Calculated properties

Formula; Space group; Method; Result
Rb2PbMgF6; Fm-3m; r2SCAN; "fluorine 2p occupation number per atom 5.8; occupied F 2p band center relative to the valence band maximum -2.52 eV"
Fr3PaS4; Cmmm; r2SCAN+rVV10; "protactinium 6d occupation number per atom 2.7; protactinium 5f occupation number per atom 1.7; occupied Pa 5f band center relative to the valence band maximum -1.02 eV; sulfur 3p occupation number per atom 4.8; occupied S 3p band center relative to the valence band maximum -1.46 eV"